Computed values

With PBEsol, we obtain for orthorhombic SnTiPb2O6 in Pmm2, #25 (-1.5% biaxial strain in the (001) plane) a longest center-to-vertex distance in the Pb coordination polyhedron of 2.828 Å and an ε_⊥ (normal to the (001) plane) of 2.600 %.